r2SCAN+rVV10 run on Cu2Te in Cmcm finished: volume of the conventional unit cell = 232.2 Å³, number of atoms in the cell = 12
PW91 run on GaSe in P63/mmc finished: volume of the conventional unit cell = 85.77 Å³, number of atoms in the cell = 4
DFT-PBEsol run on Sr2Au2Sb in P4/mbm finished: volume of the conventional unit cell = 266.3 Å³, number of atoms in the cell = 10
r2SCAN+D3(BJ) run on Hg3Zn3Se4Te2 in Cm finished: volume of the conventional unit cell (24 atoms) = 659.3 Å³
DFT-PBEsol run on Mg3P2 in Pn-3m finished: volume of the conventional unit cell (Z = 2) = 214.0 Å³
PBE+D3(BJ) run on Mo4S4SeTe3 in Pm finished: volume of the conventional unit cell (12 atoms) = 246.7 Å³
DFT-r2SCAN run on BeGeSb2 in I-42d finished: volume of the conventional unit cell (16 atoms) = 406.1 Å³
DFT-PBE run on BaI2 in Fm-3m finished: volume of the conventional unit cell (12 atoms) = 583.0 Å³, volume per atom = 48.59 Å³
DFT-r2SCAN run on CaN6Sr2Zr3 in C2/m finished: volume of the conventional unit cell (24 atoms) = 340.3 Å³, volume per atom = 14.18 Å³
PET-MAD-S 1.6 (machine-learned potential) run on CaTaN2 in R-3m finished: volume of the conventional unit cell (hexagonal axes, 12 atoms) = 145.4 Å³, volume per atom = 12.12 Å³
DFT-r2SCAN run on Ni25Y4Zr in Cmmm finished: volume of the conventional unit cell (60 atoms) = 785.4 Å³
PET-OMat-S (machine-learned potential) run on HgPb2SeTe3Zn in Pmm2 finished: volume of the conventional unit cell = 309.1 Å³, number of formula units Z = 1, volume per atom = 38.64 Å³